We ran HSE06 on Br9 Nb2 S4 Tl5 in Immm, No. 71 and found that its theoretical smallest direct gap is 2.62 eV, its theoretical electronic band gap E_g with SOC included is 2.55 eV and its theoretical minimum direct band gap with spin-orbit coupling is 2.60 eV. We ran r²SCAN0 on Bi2 Cl3 Cs3 I6 in P-3m1, No. 164 (on the r2SCAN+rVV10 structure) and found that its theoretical smallest direct gap is 3.51 eV. In the lab, Bi2 Cl3 Cs3 I6 (P-3m1) shows an optical gap of 2.07 eV. We ran HSE06 on ordered CuGa0.5Al0.5SeS in C2, No. 5 and found that its theoretical smallest direct gap is 2.19 eV, its theoretical electronic band gap E_g with SOC included is 2.17 eV, its density ρ is 4.54 g/cm3 and its E_hull (compound itself excluded from the hull) is 29 meV/atom. We ran vdW-DF3-opt2 on CdI2-type MgI2 and found that its theoretical smallest direct gap is 3.50 eV. We ran HSE06 on Cs5 O6 Pu1 in C2/m, No. 12 and found that its theoretical smallest direct gap is 3.43 eV. We ran HSE06 on Fr3La(PO4)2 in P-3m1 and found that its theoretical smallest direct gap is 5.93 eV, its theoretical electronic band gap E_g with SOC included is 5.85 eV and its theoretical minimum direct band gap with spin-orbit coupling is 5.91 eV. We ran HSE06 on Co1 O24 P6 Sn2 V3 in P1, No. 1 and found that its theoretical smallest direct gap is 2.37 eV and its theoretical electronic band gap E_g with SOC included is 2.03 eV. When Ba3 O9 Sb2 Sr1 in P-1, No. 2 is calculated with HSE06, the theoretical smallest direct gap is 5.24 eV. When antifluorite Na2Se in Fm-3m, No. 225 is calculated with HSE06, the theoretical smallest direct gap is 3.05 eV. We ran r²SCAN+U+rVV10 on Br6 Mn1 Na1 Tl1 in P312, No. 149 and found that its theoretical smallest direct gap is 0.76 eV and its theoretical electronic band gap E_g with SOC included is 0.60 eV. We ran HSE06 on C16H40As2N2Se6 in P-1, No. 2 and found that its theoretical smallest direct gap is 3.02 eV and its theoretical electronic band gap E_g with SOC included is 2.96 eV. When C22H16F6N4O8S2U in P-1 is calculated with HSE06, the theoretical smallest direct gap is 3.23 eV, the theoretical electronic band gap E_g with SOC included is 3.04 eV and the theoretical minimum direct band gap with spin-orbit coupling is 3.04 eV. We ran HSE06 on Am1 Mn1 O3 in Pnma, No. 62 and found that its theoretical smallest direct gap is 1.69 eV. When InSe3 in P1 is calculated with HSE06, the theoretical smallest direct gap is 1.81 eV and the theoretical electronic band gap E_g with SOC included is 1.66 eV. When Ag3Bi3ZrS8 in R-3m is calculated with r2SCAN, the theoretical smallest direct gap is 1.50 eV and the theoretical electronic band gap E_g with SOC included is 0.59 eV. When Cu2 Hf1 Se5 Sr2 in C2/m, No. 12 is calculated with HSE06, the theoretical smallest direct gap is 1.05 eV, the theoretical electronic band gap E_g with SOC included is 0.73 eV and the theoretical minimum direct band gap with spin-orbit coupling is 1.02 eV.